Computed values

crystal & symmetry & method & result \\
\hline
Na$_{2}$NiIO$_{6}$ & #12 & r2SCAN & states at the Fermi level per eV per atom of its element (Ni 3d) 1.30; states at the Fermi level per eV per atom of its element (I 5p) 0.003; states at the Fermi level per eV per atom of its element (O 2p) 0.58 \\
Sr7Ru4O19 & C2/m & r2SCAN & states at the Fermi level per eV per atom of its element (Sr 4d) 0.056; states at the Fermi level per eV per atom of its element (Ru 4d) 1.15; states at the Fermi level per eV per atom of its element (O 2p) 0.36 \\
La$_{2}$Pt$_{6}$As & #12 & r2SCAN & states at the Fermi level per eV per atom of its element (La 5d) 0.27; states at the Fermi level per eV per atom of its element (La 4f) 0.038; states at the Fermi level per eV per atom of its element (Pt 5d) 0.26; states at the Fermi level per eV per atom of its element (As 4s) 0.056; states at the Fermi level per eV per atom of its element (As 4p) 0.38 \\
Zr$_{3}$Cu$_{3}$Zn$_{8}$ & #71 & r2SCAN & states at the Fermi level per eV per atom of its element (Zr 4d) 1.17; states at the Fermi level per eV per atom of its element (Cu 3d) 0.12; states at the Fermi level per eV per atom of its element (Zn 3d) 0.013 \\
La$_{2}$Au$_{3}$Ga$_{4}$Sn & #115 & r2SCAN & states at the Fermi level per eV per atom of its element (La 5d) 0.62; states at the Fermi level per eV per atom of its element (La 4f) 0.097; states at the Fermi level per eV per atom of its element (Au 5d) 0.080; states at the Fermi level per eV per atom of its element (Ga 4s) 0.044; states at the Fermi level per eV per atom of its element (Ga 4p) 0.26; states at the Fermi level per eV per atom of its element (Sn 5s) 0.043 \\
Y$_{3}$P$_{2}$S & #164 & r2SCAN & states at the Fermi level per eV per atom of its element (Y 4d) 0.36; states at the Fermi level per eV per atom of its element (P 3p) 0.064; states at the Fermi level per eV per atom of its element (S 3p) 0.047 \\
Fe$_{3}$ZnSb$_{12}$ & #148 & r2SCAN & states at the Fermi level per eV per atom of its element (Fe 3d) 0.70; states at the Fermi level per eV per atom of its element (Zn 3d) 0.040; states at the Fermi level per eV per atom of its element (Sb 5s) 0.028; states at the Fermi level per eV per atom of its element (Sb 5p) 0.26 \\
ScZrIn2 & P4/mmm & r2SCAN & states at the Fermi level per eV per atom of its element (Sc 3d) 0.77; states at the Fermi level per eV per atom of its element (Zr 4d) 0.97; states at the Fermi level per eV per atom of its element (In 5s) 0.022; states at the Fermi level per eV per atom of its element (In 5p) 0.18 \\
triiron nitride (Fe$_{3}$N) & #20 & r2SCAN & states at the Fermi level per eV per atom of its element (Fe 3d) 0.48; states at the Fermi level per eV per atom of its element (N 2p) 0.13 \\
Zr$_{4}$CBi$_{2}$N & #164 & r2SCAN & states at the Fermi level per eV per atom of its element (Zr 4d) 0.63; states at the Fermi level per eV per atom of its element (C 2p) 0.086; states at the Fermi level per eV per atom of its element (Bi 6s) 0.016; states at the Fermi level per eV per atom of its element (Bi 6p) 0.43; states at the Fermi level per eV per atom of its element (N 2p) 0.065 \\
YV$_{2}$Co$_{2}$ & #139 & r2SCAN & states at the Fermi level per eV per atom of its element (Y 4d) 0.64; states at the Fermi level per eV per atom of its element (V 3d) 0.83; states at the Fermi level per eV per atom of its element (Co 3d) 0.33 \\
Hf$_{4}$PtZn$_{3}$ & #25 & r2SCAN & states at the Fermi level per eV per atom of its element (Hf 5d) 1.02; states at the Fermi level per eV per atom of its element (Pt 5d) 0.25; states at the Fermi level per eV per atom of its element (Zn 3d) 0.024 \\